Q: What does PBEsol give for AuGaS₂ [I-42m]?
A: The calculated band gap Eg is 1.86 eV.